v2-sregTM gives AlB2-type PuB2 [P6/mmm] (remark: not the ground state) a density of states within about 0.2 eV of the Fermi level of 1.067 states/eV per atom, a mean Fermi velocity of 2.064 10⁵ m/s, a spin polarisation near the Fermi level of 59.53 % and a largest spin moment on one atom of 3.904 μB.